First-principles data

Task: estimate the r2SCAN with spin-orbit coupling result for Ba3BiAs (barium bismuth arsenide) (Pnma, no. 62).
Answer: electronic band gap (r2SCAN meta-GGA, SOC included) 0.87 eV